{"formula": "NiBe (nickel beryllide)", "sg": "Pm-3m", "xc": "PBEsol", "E_form [eV per atom]": -0.5}
{"formula": "Ba3Pb6As4S15", "sg": "R3m", "xc": "r2SCAN+rVV10", "E_form [eV per atom]": -0.9}
{"formula": "Co2Ni5Si", "sg": "I4/mmm", "xc": "r²SCAN", "E_form [eV per atom]": -0.2}
{"formula": "chalcopyrite CuAlS2", "sg": "I-42d", "xc": "LDA", "E_form [eV per atom]": -0.9}
{"formula": "MnFeAsTe", "sg": "Pmm2", "xc": "r2SCAN+rVV10", "E_form [eV per atom]": -0.1}
{"formula": "Rb5Nb4VO15", "sg": "P4", "xc": "r2SCAN+rVV10", "E_form [eV per atom]": -2.7}
{"formula": "TiVC2", "sg": "R-3m", "xc": "r²SCAN", "E_form [eV per atom]": -0.8}
{"formula": "YScGaN3", "sg": "P3m1", "xc": "PET-OMAD-S (machine-learned potential)", "E_form [eV per atom]": -1.3}
{"formula": "HoBi2O4Cl", "sg": "P4/mmm", "xc": "r2SCAN+rVV10", "E_form [eV per atom]": -2.3}
{"formula": "In2Se3 (indium(III) selenide)", "sg": "Cm", "xc": "r²SCAN", "E_form [eV per atom]": -0.7, "observed": "In2Se3 (hexagonal): formation enthalpy -326 kJ/mol"}
{"formula": "ordered Mg0.75Cd0.25S", "sg": "P-43m", "xc": "r²SCAN", "E_form [eV per atom]": -1.4}
{"formula": "K4MnO3I2", "sg": "C2/m", "xc": "r2SCAN+rVV10", "E_form [eV per atom]": -1.8}
{"formula": "NpNi4Hg", "sg": "F-43m", "xc": "r²SCAN", "E_form [eV per atom]": -0.2}
{"formula": "Ca2ThS3", "sg": "P-3m1", "xc": "r2SCAN+rVV10", "E_form [eV per atom]": -2.3}
{"formula": "ilmenite-type NaMgCl3", "xc": "r2SCAN+rVV10", "E_form [eV per atom]": -2.2}
{"formula": "AcTe3S", "sg": "P4/nmm", "xc": "LDA", "E_form [eV per atom]": -1.1}
{"formula": "Tb4CdO4Cl6", "sg": "P-3m1", "xc": "vdW-DF-cx", "E_form [eV per atom]": -2.9}
{"formula": "Li7SiSb", "sg": "P3m1", "xc": "r2SCANh", "E_form [eV per atom]": -0.5}
{"formula": "ordered Zr0.5Ti0.5C", "sg": "P4/mmm", "case": "(1,1) superlattice", "xc": "PET-OMat-S (machine-learned potential)", "E_form [eV per atom]": -0.8}
{"formula": "SrMgHf2O6", "sg": "R3", "xc": "PBE0", "E_form [eV per atom]": -3.3}
{"formula": "AgTe", "sg": "Pnma", "xc": "r2SCAN+rVV10", "E_form [eV per atom]": -0.1}
{"formula": "MgNi2Sb", "sg": "Fm-3m", "xc": "r²SCAN", "E_form [eV per atom]": -0.2}
{"formula": "Ti3Se2S2Cl4", "sg": "P2", "xc": "HSEsol", "E_form [eV per atom]": -1.5}
{"formula": "Hf2CN", "sg": "R-3m", "xc": "rev-vdW-DF2", "E_form [eV per atom]": -1.7}
{"formula": "OsB2", "sg": "R-3m", "xc": "r²SCAN", "E_form [eV per atom]": -0.1}
{"formula": "Cs2Cd3Pb", "sg": "P6_3/mmc", "xc": "r²SCAN", "E_form [eV per atom]": -0.1}
{"formula": "LiFeSi2O6 pyroxene", "sg": "C2/c", "xc": "r2SCAN+U", "E_form [eV per atom]": -2.7}
{"formula": "SbI3Cl3F5", "sg": "P1", "xc": "PBE+D3(BJ)", "E_form [eV per atom]": -1.2}
{"formula": "Zn3SiO5", "sg": "R3m", "xc": "HSE06", "E_form [eV per atom]": -2.0}
{"formula": "YSc3In4Al4N12", "sg": "P3m1", "xc": "SevenNet-0+D3(BJ) (machine-learned potential)", "E_form [eV per atom]": -1.0}
{"formula": "Sr2RuH4", "sg": "I4/mmm", "xc": "r2SCANh", "E_form [eV per atom]": -0.6}
{"formula": "Li2Mg2S3", "sg": "P6_3/mmc", "xc": "r²SCAN", "E_form [eV per atom]": -1.6}